{"formula": "N₄Ti₃V₈Zr", "sg": "I4mm, #107", "xc": "PBEsol", "volume of the conventional unit cell [Å³]": 377.2, "number of atoms in the cell": 32}
{"formula": "AlCOSc", "sg": "R-3m, #166", "xc": "PBE0", "unit cell volume (hexagonal axes, Z = 6) [Å³]": 277.0}
{"formula": "Cd₂HgSSe₂", "sg": "P3m1, #156", "xc": "r2SCAN", "unit cell volume (6 atoms) [Å³]": 167.3}
{"formula": "HfVN2", "sg": "I41/amd", "xc": "r2SCAN+rVV10", "remark": "not the ground state", "conventional cell volume [Å³]": 169.3, "number of atoms in the cell": 16}
{"formula": "BaHgO₂", "sg": "P6₃22, #182", "xc": "r2SCANh", "conventional cell volume [Å³]": 505.9, "number of formula units Z": 6}
{"formula": "Cd₂HgMg₃Te₆", "sg": "P3m1, #156", "xc": "r2SCAN", "cell volume [Å³]": 414.6, "number of atoms in the cell": 12}
{"formula": "ζ-Cu₁₀Sn₃", "sg": "P6₃/m, #176", "xc": "r2SCAN", "unit cell volume (26 atoms) [Å³]": 360.1, "volume per atom [Å³]": 13.85}
{"formula": "Ti3GaC", "sg": "Cmcm", "xc": "SevenNet-l3i5 (machine-learned potential)", "cell volume (Z = 4) [Å³]": 286.1}
{"formula": "CdInMg₆", "sg": "P4/mmm, #123", "xc": "PBE", "volume of the conventional unit cell [Å³]": 180.0, "number of atoms in the cell": 8}
{"formula": "Mg₉Ni₁₆O₃₂", "sg": "R3, #146", "xc": "r2SCAN+U", "conventional cell volume (hexagonal axes, Z = 3) [Å³]": 1676}
{"formula": "CsSrI3", "sg": "Cm", "xc": "LDA", "unit cell volume [Å³]": 479.9, "number of formula units Z": 2, "volume per atom [Å³]": 47.99}
{"formula": "AlCuPt₂", "sg": "I4/mmm, #139", "xc": "r2SCAN", "volume of the conventional unit cell [Å³]": 110.1, "number of formula units Z": 2}
{"formula": "AgCd₄P₃", "sg": "P4/mmm, #123", "xc": "r2SCAN", "conventional cell volume [Å³]": 217.7, "number of atoms in the cell": 8, "volume per atom [Å³]": 27.21}
{"formula": "LiYZnAl", "sg": "F-43m", "xc": "r2SCAN", "conventional cell volume [Å³]": 314.7, "number of atoms in the cell": 16}
{"formula": "Al₂B₂P₃Sb", "sg": "R3m, #160", "xc": "PBEsol", "conventional cell volume (hexagonal axes) [Å³]": 422.5, "number of atoms in the cell": 24}
{"formula": "Fe₂In₃Mn", "sg": "Cmmm, #65", "xc": "PBEsol", "unit-cell volume [Å³]": 192.2, "number of atoms in the cell": 12}